With r²SCAN+rVV10 with HSE06 band edges, we obtain for a MgPSe3/ZrSeS heterobilayer an electron barrier from the lower sheet into the upper of 1.29 eV.